NpSb [Fm-3m] / r²SCAN+rVV10 / CIELAB lightness L*: 68 / CIELAB a*: 1 / b* value: 1 / C*: 1
HgCd2ZnSb4 [I212121] / strained cells' levels (r²SCAN, without spin-orbit coupling) / valence-band deformation potential: 2.3 eV
Ag₂Cu₇(112̄0) surface [R3̄], 4.6 Å thick / DFT-r2SCAN (remark: doubtful) / average DOS within approximately ±0.2 eV of the Fermi level: 0.294 states/eV per atom
Sr₄Sn₂N [I4₁/amd], Mössbauer signal from 119Sn nuclei / DFT-r2SCAN / δIS (Sn, rel. to CaSnO₃ or SnO₂): 2.11 mm/s / quadrupole splitting ΔEQ of Sn: 2.09 mm/s / Sn-site Vzz: -25.3 ×10²¹ V/m² / EFG asymmetry (Sn): 0.03